DFT results

- zirconium molybdenum palladium silicide Zr3MoPd2Si3 in Amm2: HSE cell volume V (18 atoms) 295.5 Å³
- K2HfO3 in Cmcm: r²SCAN unit cell volume (24 atoms) 425.0 Å³
- C6HfSi3Zr2 in P31m: GGA-PBE unit cell volume 161.0 Å³, number of atoms in the cell 12
- KNaPdTe2 in Pmmn: r²SCAN volume of the unit cell 300.0 Å³, number of formula units Z 2, volume per atom 30.00 Å³
- Ga2BP3 in P3m1: GGA-PBEsol unit-cell volume (6 atoms) 102.8 Å³
- MoRu3 in P63/mmc: r²SCAN cell volume 111.8 Å³, number of atoms in the cell 8
- half-Heusler YPdBi in F-43m: PET-MAD-S 1.6 (machine-learned potential) conventional cell volume (Z = 4) 298.6 Å³
- beta-B2Mo: r²SCAN volume of the conventional unit cell (hexagonal axes, Z = 6) 164.2 Å³
- LaCuGa3 in Fmm2: GGA-PBEsol volume of the unit cell (20 atoms) 371.6 Å³, volume per atom 18.58 Å³
- rhombohedral perovskite AlLaO3: MACE-MPA-0 (machine-learned potential) unit-cell volume (hexagonal axes, 30 atoms) 335.2 Å³
- Sn2Se3Te in Pmn21: r2SCAN+D3(BJ) unit cell volume (12 atoms) 334.1 Å³
- zirconium hafnium niobium nitride ZrHfNbN3 in Imm2: GGA-PBE volume of the conventional unit cell 139.2 Å³, number of atoms in the cell 12
- Ba2HfReO6 in P4/mmm: PW91 cell volume V 140.4 Å³, number of atoms in the cell 10
- LaYGaZn intermetallic in F-43m: HSE cell volume (16 atoms) 399.8 Å³, volume per atom 24.99 Å³
- Al2Bi2GaP in Imm2: GGA-PBEsol unit cell volume (Z = 2) 329.8 Å³
- Ba2HgAs2 in Cmc21: HSE conventional cell volume 652.8 Å³, number of atoms in the cell 20